Crystal & Symmetry & Method & Result \\
\hline
monoclinic AlY$_{2}$TeSeBr$_{3}$Cl$_{2}$ & #5 & r2SCAN with the gap of HSE06, with independent particles & imaginary part of the film's refractive index at 193 nm 1.14; film RI at 193 nm 2.21 \\
monoclinic Al$_{9}$Fe$_{3}$Ca & #12 & r2SCAN, with independent particles & imaginary part of the film's refractive index at 193 nm 2.50; film RI at 193 nm 0.96; film thickness required to reach an optical density of 3 at 193 nm 45 nm \\
tetragonal InN & #136 & r2SCAN with the gap of HSE06, with independent particles & imaginary part of the film's refractive index at 193 nm 1.14; film RI at 193 nm 2.01 \\
monoclinic SnGeTe$_{2}$ & #6 & r2SCAN+rVV10 with the gap of HSE06, with independent particles & imaginary part of the film's refractive index at 193 nm 2.02; film RI at 193 nm 0.99 \\
orthopyroxene ScLiGe$_{2}$O$_{6}$ & - & r2SCAN with the gap of HSE06, with independent particles & imaginary part of the film's refractive index at 193 nm 0.14; film RI at 193 nm 2.26 \\
GaAl2N3 & Cmc21 & r2SCAN with the gap of HSE06, with independent particles & imaginary part of the film's refractive index at 193 nm 0.23; film RI at 193 nm 2.64 \\
Gd2B4O9 & P-1 & r2SCAN with the gap of HSE06, with independent particles & imaginary part of the film's refractive index at 193 nm 0.00; film RI at 193 nm 1.93 \\